Simulation summary

CuPt-ordered GaInP2 in R3m, No. 160 was studied in r²SCAN, where its net moment per formula unit equals 0.00 μB.

Co23Rh24InAs24 in Pm was studied in r²SCAN (remark: the magnetic order is undecided), where its total magnetic moment equals 16.33 μB/formula unit.